DFT results

Q: What does DFT (r2SCAN) give for SrMo6Se4S4 [P1]?
A: The cell volume V (Z = 1) is 309.4 Å³.

Task: estimate the PET-OMAD-S (machine-learned potential) result for Cu2Al [P-3m1].
Answer: cell volume V 73.53 Å³, number of formula units Z 2 and volume per atom 12.26 Å³

Task: estimate the DFT (PBEsol) result for Mn7Co [I4/mmm].
Answer: unit-cell volume (16 atoms) 168.1 Å³

Q: What does DFT (PBE) give for HfTiO4 [P2/c]?
A: The volume of the unit cell (12 atoms) is 156.0 Å³ and the volume per atom is 13.00 Å³.

Q: What does DFT (r2SCAN) give for Al3B2P3O12(PO4)2 [I-4]?
A: The unit cell volume is 763.2 Å³, the number of formula units Z is 2 and the volume per atom is 12.72 Å³.

Task: estimate the PET-OMat-S (machine-learned potential) result for Mo2N [P-31m].
Answer: unit-cell volume 110.8 Å³ and number of atoms in the cell 9

Q: What does DFT (PBEsol) give for Al7P5As2 [I-4m2]?
A: The unit cell volume is 591.9 Å³ and the number of formula units Z is 2.

Q: What does GFN1-xTB (tight binding) give for Pb5CdSe3Te3 [P3m1]?
A: The unit cell volume (12 atoms) is 334.1 Å³ and the volume per atom is 27.84 Å³.

Q: What does DFT (r2SCAN) give for Mg2BN2Br [C2/c]?
A: The unit-cell volume is 370.5 Å³ and the number of formula units Z is 4.

Task: estimate the r2SCAN+rVV10 result for Nd3Zn3Ge4 [I-43d].
Answer: unit cell volume (40 atoms) 844.8 Å³ and volume per atom 21.12 Å³

Q: What does DFT (PBEsol) give for Bi3SbSe2Te4 [Cm]?
A: The cell volume is 624.3 Å³ and the number of formula units Z is 2.

Task: estimate the DFT (PBEsol) result for VCo [Pm-3m].
Answer: cell volume V 23.31 Å³, number of formula units Z 1 and volume per atom 11.65 Å³

Task: estimate the SCAN result for GaB3N3As [P3m1] (remark: doubtful: the cell isn't fully relaxed).
Answer: unit cell volume (8 atoms) 73.33 Å³

Q: What does rVV10 give for wurtzite-derived Zn2PN3?
A: The cell volume V is 261.6 Å³ and the number of atoms in the cell is 24.

Q: What does DFT (r2SCAN) give for MgSiH3F9 [R3]?
A: The cell volume (hexagonal axes) is 435.1 Å³ and the number of atoms in the cell is 42.

Q: What does r2SCAN+U give for PbGa2UBr8 [P2/m]?
A: The cell volume is 443.8 Å³, the number of atoms in the cell is 12 and the volume per atom is 36.98 Å³.